Calculated properties

Formula  Symmetry  System  Functional  Remark  Result
orthorhombic CrV5  Cmmm, orthorhombic  -  r2SCAN  -  cell parameter along the b axis 12.82 Å; c 2.961 Å; D_calc 6.572 g/cm3; mean NN distance 2.524 Å; average distance from V to its 8 nearest neighbors 2.570 Å
monoclinic BaBr2H2O7  C2/c, monoclinic  sulfur incorporated on the oxygen sublattice (S_O) (site 4 of 4), 1/14 substitution  r2SCAN  doubtful  cell parameter along the b axis 7.952 Å